{"compound": "orthorhombic ZnScInSe3", "space_group": "No. 63", "method": "r2SCAN+rVV10", "ΔH_f [eV atom⁻¹]": -1.15}
{"compound": "triclinic Cu6MgOF11", "space_group": "No. 1", "method": "r2SCAN", "ΔH_f [eV atom⁻¹]": -1.92}